{"compound": "Nb4O5", "space_group": "P42/nmc", "method": "r2SCAN", "average Nb vibrational frequency ωav [cm-1]": 234, "average O vibrational frequency ωav [cm-1]": 459}
{"compound": "KPO3", "space_group": "P21/c", "system": "N on O's site, site 4e at 0.16 0.04 0.14", "method": "r²SCAN with HSE06 band edges", "(+1/0) CTL above the VBM [eV]": 0.42, "(+1/0) CTL below the CBM [eV]": 6.62, "(0/−1) CTL above the VBM [eV]": 2.84, "(0/−1) CTL below the CBM [eV]": 4.20}